{"compound": "alpha-quartz SiO2", "space_group": "P3221", "system": "Hf on Si's site next to interstitial F", "method": "DFT-r2SCAN", "remark": "Hf_Si–F_i can rearrange into a lower defect; F_i can rearrange into a lower defect", "Eb for Hf_Si^{0} + F_i^{-1} → (Hf_Si–F_i)^{-1} (positive = bound) [eV]": 1.00}
{"compound": "hafnon (hafnium silicate)", "system": "pair made of a boron atom occupying a silicon lattice site and a boron atom occupying a silicon lattice site", "method": "DFT-HSE06", "Eb for EF = Ev + Eg/2 (positive = bound) [eV]": -0.15, "Eb for n-type limit, EF = Ec (positive = bound) [eV]": -0.15}
{"compound": "sphalerite-type cadmium telluride", "system": "pair made of a cadmium-site vacancy and a hydrogen interstitial", "method": "DFT-r2SCAN", "Eb for V_Cd^{0} + H_i^{+1} → (V_Cd–H_i)^{+1} (positive = bound) [eV]": 0.75, "Eb for V_Cd^{-2} + H_i^{+1} → (V_Cd–H_i)^{-1} (positive = bound) [eV]": 1.26}
{"compound": "α-Al2O3", "space_group": "R-3c", "system": "Mg on Al's site next to N on O's site", "method": "DFT-HSE06", "remark": "Mg_Al–N_O(+4) can rearrange into a lower defect; Mg_Al–N_O(+4) may not be converged; N_O(+4) may not be converged", "Eb for p-type limit, EF = Ev (positive = bound) [eV]": 1.68}
{"compound": "monoclinic HfO2", "space_group": "P21/c", "system": "Al on Hf's site next to F on O's site", "method": "DFT-HSE06", "Eb for EF = Ev + Eg/2 (positive = bound) [eV]": 0.68, "Eb for n-type limit, EF = Ec (positive = bound) [eV]": 0.48, "Eb for neutral defects (positive = bound) [eV]": 5.36}
{"compound": "3C-SiC", "space_group": "F-43m", "system": "Al on Si's site next to C on Si's site", "method": "DFT-HSE06", "Eb for EF = Ev + Eg/2 (positive = bound) [eV]": -0.01, "Eb for n-type limit, EF = Ec (positive = bound) [eV]": -0.01}
{"compound": "rutile tin dioxide", "system": "pair made of a fluorine atom occupying an oxygen lattice site and a fluorine atom occupying an oxygen lattice site", "method": "PBE0", "Eb for F_O^{+1} + F_O^{+1} → (F_O–F_O)^{+2} (positive = bound) [eV]": -0.24}
{"compound": "rutile germanium dioxide", "system": "pair made of an arsenic atom occupying a germanium lattice site and a germanium-site vacancy", "method": "DFT-HSE06", "remark": "the host may rearrange around As_Ge–v_Ge(0); As_Ge–v_Ge can rearrange into a lower defect; v_Ge(0) can rearrange into a lower defect; the host may rearrange around v_Ge(0); v_Ge can rearrange into a lower defect", "Eb for neutral defects (positive = bound) [eV]": 3.05}
{"compound": "hexagonal lanthanum oxide", "space_group": "P-3m1", "system": "lanthanum–oxygen divacancy", "method": "DFT-HSE06", "remark": "the host may rearrange around v_La–v_O(+1); the host may rearrange around v_La(-1)", "Eb for V_La^{-1} + V_O^{+2} → (V_La–V_O)^{+1} (positive = bound) [eV]": 1.00}
{"compound": "beta-gallium oxide", "system": "pair made of a zinc atom occupying a gallium lattice site and a native gallium interstitial", "method": "DFT-r2SCAN", "Eb for Zn_Ga^{-1} + Ga_i^{+3} → (Zn_Ga–Ga_i)^{+2} (positive = bound) [eV]": 2.23}
{"compound": "ZB gallium arsenide", "system": "pair made of gallium on the arsenic site and a sulfur atom occupying an arsenic lattice site", "method": "DFT-r2SCAN", "Eb for Ga_As^{0} + S_As^{+1} → (Ga_As–S_As)^{+1} (positive = bound) [eV]": 0.16, "Eb for Ga_As^{-1} + S_As^{+1} → (Ga_As–S_As)^{0} (positive = bound) [eV]": 0.37, "Eb for Ga_As^{-2} + S_As^{+1} → (Ga_As–S_As)^{-1} (positive = bound) [eV]": 0.59}
{"compound": "rhombohedral lanthanum aluminate", "system": "pair made of a nitrogen atom occupying an oxygen lattice site and an aluminum-site vacancy", "method": "DFT-HSE06", "remark": "the host may rearrange around v_Al(-1)", "Eb for N_O^{+3} + V_Al^{-1} → (N_O–V_Al)^{+2} (positive = bound) [eV]": 5.86}
{"compound": "zirconium silicate", "space_group": "I4_1/amd", "system": "pair made of a phosphorus atom occupying a silicon lattice site and a hydrogen interstitial", "method": "DFT-HSE06", "Eb for p-type limit, EF = Ev (positive = bound) [eV]": -0.34, "Eb for EF = Ev + Eg/2 (positive = bound) [eV]": -0.34, "Eb for neutral defects (positive = bound) [eV]": 2.89}
{"compound": "hexagonal gallium nitride", "system": "pair made of a sulfur atom occupying a nitrogen lattice site and a zinc atom occupying a gallium lattice site", "method": "DFT-r2SCAN", "Eb for S_N^{+1} + Zn_Ga^{-1} → (S_N–Zn_Ga)^{0} (positive = bound) [eV]": 0.84}
{"compound": "zinc blende indium phosphide", "space_group": "F-43m", "system": "pair made of a selenium atom occupying a phosphorus lattice site and an indium-site vacancy", "method": "DFT-HSE06", "remark": "Se_P–v_In can rearrange into a lower defect; v_In can rearrange into a lower defect", "Eb for EF = Ev + Eg/2 (positive = bound) [eV]": 1.17, "Eb for n-type limit, EF = Ec (positive = bound) [eV]": 1.43}
{"compound": "monoclinic ZrO2", "space_group": "P21/c", "system": "N on O's site next to Ti on Zr's site", "method": "DFT-r2SCAN", "Eb for N_O^{+4} + Ti_Zr^{0} → (N_O–Ti_Zr)^{+4} (positive = bound) [eV]": 0.71, "Eb for N_O^{+2} + Ti_Zr^{0} → (N_O–Ti_Zr)^{+2} (positive = bound) [eV]": 0.69, "Eb for N_O^{-1} + Ti_Zr^{0} → (N_O–Ti_Zr)^{-1} (positive = bound) [eV]": 0.13, "Eb for N_O^{-1} + Ti_Zr^{-1} → (N_O–Ti_Zr)^{-2} (positive = bound) [eV]": -0.25}
{"compound": "HZO", "space_group": "Pc", "system": "pair made of a silicon atom occupying a hafnium lattice site and a zirconium-site vacancy, an ordered alloy", "method": "PBE0", "remark": "Si_Hf–v_Zr(-4) may not be converged; Si_Hf–v_Zr can rearrange into a lower defect; v_Zr can rearrange into a lower defect", "Eb for Si_Hf^{0} + V_Zr^{-4} → (Si_Hf–V_Zr)^{-4} (positive = bound) [eV]": 1.78}
{"compound": "cubic diamond (carbon)", "system": "pair made of arsenic on a lattice site and oxygen on a lattice site", "method": "DFT-HSE06", "remark": "As_C–O_C(0) has rearranged away from the named sites", "Eb for As_C^{+1} + O_C^{-1} → (As_C–O_C)^{0} (positive = bound) [eV]": 3.78}
{"compound": "zinc-blende GaP", "space_group": "F-43m", "system": "Cd on Ga's site next to interstitial H", "method": "DFT-HSE06", "Eb for p-type limit, EF = Ev (positive = bound) [eV]": 0.88, "Eb for EF = Ev + Eg/2 (positive = bound) [eV]": 0.88, "Eb for n-type limit, EF = Ec (positive = bound) [eV]": -0.43, "Eb for neutral defects (positive = bound) [eV]": 2.51}